Calculated properties

Formula & Symmetry & Method & Result \\
\hline
Mg2AgZn2 & C2/c & r2SCAN & occupation n_4d per Ag atom 9.9; mean energy of the filled silver 4d states measured from the Fermi level -5.48 eV; occupation n_3d per Zn atom 10; mean energy of the filled zinc 3d states measured from the Fermi level -7.71 eV \\
Na$_3$AgPu$_2$S$_6$ & C2/m & r2SCAN & formation energy relative to the convex hull 10 meV atom⁻¹; cohesive energy 4.03 eV atom⁻¹; ρ 5.28 g/cm^3; SOC-corrected formation energy -1.520 eV atom⁻¹ \\